DFT results

Q: What does r2SCAN meta-GGA give for Sc4PtAg3 (P4/mmm)?
A: The real part of the dielectric function at 633 nm is -3.2 and the imaginary part of the relative permittivity at 633 nm is 6.5.

Q: What does r2SCAN meta-GGA give for Zn₂Sr₆Ba (No. 12)?
A: The shear modulus is 9.8 GPa, the E-modulus is 23.9 GPa, the Poisson's ratio is 0.23, the theoretical density is 3.27 g/cm^3, the bulk modulus is 14.5 GPa and the Ranganathan–Ostoja-Starzewski anisotropy index is 0.28.

Q: What does r2SCAN meta-GGA give for clinoenstatite (magnesium metasilicate) (No. 14) (temperature: 300 K)?
A: The phonon frequency below which 50% of the heat is carried is 92 cm-1 and the phonon frequency below which 90% of the heat is carried is 278 cm-1.

Task: estimate the r2SCAN+D3(BJ)-ATM result for AuTi₃N (No. 221) (biaxially strained by +1% in the (001) plane).
Answer: net magnetization 0.21 μB/atom

Task: estimate the r2SCAN meta-GGA result for Cs2SrV4O12 (P4/mmm).
Answer: static dielectric constant ε0 7.5

Q: What does r2SCAN meta-GGA give for W2Si3C5 (R3m)?
A: The lowest zone-center optical phonon frequency (negative if imaginary) is 65.31 cm-1.

Task: estimate the r2SCAN meta-GGA result for IrRhCa₂Sb₂ (No. 72).
Answer: 3d-projected local density of states at the Fermi level per eV per calcium atom 0.34, 4d-projected local density of states at the Fermi level per eV per rhodium atom 0.69, 5d-projected local density of states at the Fermi level per eV per iridium atom 0.50, 5s-projected local density of states at the Fermi level per eV per antimony atom 0.013 and 5p-projected local density of states at the Fermi level per eV per antimony atom 0.38

Q: What does HSE06 hybrid DFT give for Sn₂Cu₂AuAg₃ (No. 38) (remark: doubtful: differences from other cells or methods may come from unequal k-meshes, smearings or other settings)?
A: The average DOS within approximately ±0.2 eV of the Fermi level is 0.191 states/eV per atom.